Computed values

| crystal | symmetry | method | self-consistent r2SCAN magnetocrystalline anisotropy constant K [MJ/m³] | MAE per magnetic atom (r2SCAN, self-consistent) [meV] |
|---|---|---|---|---|
| Mn2PbAs2 | I4/mmm | r²SCAN with spin-orbit coupling, self-consistent | -1.26 | -0.426 |
| AsMn₄Po₃ | P-6m2 | r²SCAN with spin-orbit coupling, self-consistent | 0.89 | 0.268 |